DFT results

Q: What does r²SCAN give for tetragonal La₂O₅Re (I4/m, no. 87) (600 K)?
A: The 50% quantile of the κ_L-weighted phonon frequency distribution for a 100 nm grain size is 57 cm^-1 and the 90% quantile of the κ_L-weighted phonon frequency distribution for a 100 nm grain size is 307 cm^-1.

Task: estimate the r²SCAN result for the (001) face of orthorhombic MgNiO₄Sn (Imma, no. 74).
Answer: surface energy per unit area 1.4 J/m^2

Q: What does HSE06 give for Ti3Po2O10 (Pbcn)?
A: The E_f is -2.3 eV atom⁻¹.

Q: What does r²SCAN+rVV10 give for Si₂₇.₇P₃.₆B₁.₇O₆₇ glass (remark: a learned potential made the glass)?
A: The gravimetric density is 2.205 g/cm3, the tensile modulus is 57.755 GPa, the mean number of nearest neighbours around a cation is 3.960, the mean bond length is 1.603 Å and the formation energy is -2.849 eV atom⁻¹.

Task: estimate the HSE06 with spin–orbit coupling result for p-type transport in triclinic C₆H₅NO₇PbS (P1̄, no. 2).
Answer: maximum PF/τ at 300 K 10 ×10¹⁰ W/(m K² s), maximum PF/τ at 600 K 14 ×10¹⁰ W/(m K² s) and maximum PF/τ at 900 K 14 ×10¹⁰ W/(m K² s)

Task: estimate the PET-MAD-S 1.6 (machine-learned potential) result for Na2TiF6 (P-31m) (on the lattice of Na2ZrF6).
Answer: B_0 30 GPa

Q: What does r²SCAN give for tetragonal Ga₂SnZn₂ (I4/mmm, no. 139)?
A: The shortest Ga–Ga distance is 2.50 Å, the shortest Zn–Ga distance is 2.60 Å and the shortest Ga–Sn distance is 3.13 Å.

Task: estimate the r²SCAN+rVV10 with HSE06 band edges result for magnesium bismuthate (110) covered by strontium titanate (110).
Answer: VBM of SrTiO₃ relative to Bi₂MgO₆ 0.352 eV and CBM of SrTiO₃ relative to Bi₂MgO₆ 2.62 eV

Task: estimate the r²SCAN+rVV10 result for monoclinic Ge₂Se₄Ta (C2/m, no. 12).
Answer: magnetic moment 0.0 Bohr magnetons per atom

Q: What does r²SCAN+U give for monoclinic CoCs₂F₆Na (C2/m, no. 12)?
A: The shear modulus is 16.6 GPa, the tensile modulus is 43.6 GPa, the Poisson's coefficient ν is 0.31, the volumetric mass density is 4.52 g/cm3, the bulk modulus is 39.2 GPa and the A_U is 0.41.

Task: estimate the r²SCAN result for cubic BC₄CuN₄ (P4̄3m, no. 215) ([001] axis strained uniaxially by -3%).
Answer: lowest zone-centre optic mode frequency (negative when imaginary) 79.73 cm^-1, relative permittivity ε_r (electronic contribution, averaged over directions) 3.128, static refractive index n(0) averaged over directions 1.769 and optical birefringence (extraordinary minus ordinary) -0.032

Task: estimate the r²SCAN+rVV10 result for the (102̄) face of monoclinic CuF₃O₂ (P2/m, no. 10) (a half layer of Cu termination above OF).
Answer: surface relaxation Δz of the outer Cu atoms (relative to the slab center, outward positive) -0.83 Å

Task: estimate the an optimally tuned hybrid (PBE-based) result for cubic In₂O₇Ti₂ (Fd3̄m, no. 227).
Answer: tuned short-range exact-exchange admixture 21.1 % and spread of the Wannier function used for tuning 1.28 Å²

Q: What does r²SCAN give for orthorhombic AgC₅Cs₂N₅S₅Zn (Pmn2₁, no. 31)?
A: The ratio of bulk modulus to shear modulus is 2.14, the compressional wave velocity is 2.65 km/s, the v_t is 1.42 km/s, the average speed of sound is 1.59 km/s, the T_Debye is 167 K and the glass limit of κ_lat is 0.38 W m⁻¹ K⁻¹.

Task: estimate the r²SCAN+rVV10 result for C11H16NO5P (P21).
Answer: mean net atomic charge of C from Bader analysis 0.11 e, mean net atomic charge of H from Bader analysis 0.21 e, mean net atomic charge of P from Bader analysis 3.63 e, mean net atomic charge of O from Bader analysis -1.40 e and mean net atomic charge of N from Bader analysis -1.16 e

Task: estimate the r²SCAN with HSE06 band edges result for O vacancy in TmAcWO6 (P312) (in the growth that favours it most) (remark: further charges may be stable).
Answer: formation energy (E_F = E_g/2) -0.04 eV